Simulation summary

| Compound | Space group | Method | Volume [Å³ per atom] |
|---|---|---|---|
| Fe9Al2In | P-3m1 | PBEsol | 12.2 |
| Ta3MnRu4 | P4/mmm | r2SCAN | 15.3 |